Within r2SCAN, Nb$_3$Mn$_3$Si$_2$B (P$\bar{6}$2m) is found to have a magnetic moment of 0.00 μB per formula unit.
Within r2SCAN, Ga$_3$SiCN$_3$ (Pmn2$_1$) is found to have a magnetic moment of 0.00 μB per formula unit.
Within HSEsol, Cu6TaNbTe8 (P-4m2) is found to have a magnetic moment of 0.00 μB per formula unit.
Within r2SCAN, Fe$_2$Pd$_5$Ni$_3$ (C2/m) (remark: another spin order may be lower) is found to have a magnetic moment of 10.22 μB per formula unit.
NiCr$_2$S$_4$ (C2/m) was studied in r2SCAN (remark: other calculations of this phase find no net moment), where its magnetic moment equals 6.51 μB per formula unit.
Within PBEsol, PrFeSi$_2$ (Cmcm) (remark: other calculations of this phase find no net moment) is found to have a magnetic moment of 1.86 μB per formula unit.
Cu16In8Al7AsSe16S16 (P1) was studied in r2SCANh, where its magnetic moment equals 0.00 μB per formula unit.
Within r2SCAN, Ir$_7$Co (Fm$\bar{3}$m) is found to have a magnetic moment of 3.36 μB per formula unit.
Within r2SCAN+rVV10, TaNi$_4$ (R$\bar{3}$m) (remark: another spin order may be lower) is found to have a magnetic moment of 2.41 μB per formula unit.
EuRhGa (P4/nmm) was studied in r2SCAN (remark: another spin order may be lower), where its magnetic moment equals 7.07 μB per formula unit.
ScHfC$_2$ (R$\bar{3}$m) was studied in r2SCAN, where its magnetic moment equals 0.00 μB per formula unit.
NaLiMgSe$_2$ (P3m1) was studied in r2SCANh, where its magnetic moment equals 0.00 μB per formula unit.
Within r2SCAN, RaAu (P63/mmc) is found to have a magnetic moment of 0.00 μB per formula unit.
Within optB86b-vdW, BaPdTe$_2$ (Cmcm) is found to have a magnetic moment of 0.00 μB per formula unit.
Within r2SCANh, Zn$_{16}$RuSi$_{15}$N$_{32}$ (P1) is found to have a magnetic moment of 0.00 μB per formula unit.
FeZnSi2O6 (C2/c) was studied in PBE+U (remark: other calculations of this phase find no net moment), where its magnetic moment equals 4.0 μB per formula unit.
Within r2SCAN, Mo$_2$Be (I4/mcm) is found to have a magnetic moment of 0.00 μB per formula unit.
SrNi$_2$As$_2$ (I4/mmm) was studied in r2SCAN, where its magnetic moment equals 0.00 μB per formula unit.
Within PBEsol, NiAs$_2$O$_4$ (P4$_2$/mbc) (remark: other calculations of this phase find no net moment) is found to have a magnetic moment of 2.00 μB per formula unit.
Within r2SCAN, Tb$_2$SeS (R$\bar{3}$m) (remark: 4f moments left out) is found to have a magnetic moment of 0.00 μB per formula unit.
NpOsB4 (Pbam) was studied in r2SCAN (remark: the magnetic order is undecided), where its magnetic moment equals 0.00 μB per formula unit.
TiSCl (Pmmn) was studied in r2SCAN+rVV10, where its magnetic moment equals 0.00 μB per formula unit.
Ba$_2$BiIrO$_6$ (C2/m) was studied in r2SCAN (remark: the magnetic order is undecided), where its magnetic moment equals 0.00 μB per formula unit.
AgTaCl$_7$ (C2/m) was studied in r2SCAN+rVV10, where its magnetic moment equals 0.00 μB per formula unit.
Within PBEsol, VFe4Pt5 (P4/mmm) (remark: other calculations of this phase find no net moment) is found to have a magnetic moment of 12.43 μB per formula unit.
Within r2SCAN, RbMgP (P4/nmm) is found to have a magnetic moment of 0.00 μB per formula unit.
Within r2SCAN+rVV10, Hf$_3$Ir$_5$B$_2$ (P4/mbm) is found to have a magnetic moment of 0.00 μB per formula unit.
Within r2SCAN, Mn$_2$CoSi (I4/mmm) is found to have a magnetic moment of 3.0 μB per formula unit.
Within r2SCAN, InMoN$_2$ (P4$_2$/mmc) (remark: the magnetic order is undecided) is found to have a magnetic moment of 0.2 μB per formula unit.
MnPt2Al (Cmmm) was studied in WC (remark: not the ground state), where its magnetic moment equals 4.06 μB per formula unit.
CsAgPaAsSe$_2$ (Cmcm) was studied in r2SCAN, where its magnetic moment equals 0.00 μB per formula unit.
Within r2SCAN, ThHg6 (R-3) is found to have a magnetic moment of 0.00 μB per formula unit.